First-principles data

* LaSnBi (P4/nmm): rev-vdW-DF2 theoretical density 8.23 g/cm³, ΔE vs. competing phases 101 meV atom⁻¹, total density of states (TDOS) at EF 0.65 per eV per atom
* FeWN2 (P63/mmc): r2SCAN theoretical density 11.32 g/cm³, atomisation energy per atom 5.96 eV atom⁻¹
* Ca2Pt2Ga (C2/c): r2SCAN theoretical density 8.50 g/cm³, ΔE vs. competing phases -59 meV atom⁻¹, atomisation energy per atom 4.73 eV atom⁻¹, total density of states (TDOS) at EF 0.30 per eV per atom
* Y2Ni5Cu5 (Pmmm): r2SCAN theoretical density 7.93 g/cm³, ΔE vs. competing phases 1 meV atom⁻¹, atomisation energy per atom 4.50 eV atom⁻¹, total density of states (TDOS) at EF 0.56 per eV per atom